Calculated properties

RhNi₃Ge₂ in Pmc2₁, orthorhombic / r²SCAN / EFG Vzz (Rh): -1.69 ×10²¹ V/m² / EFG asymmetry parameter η at the Rh site: 0.53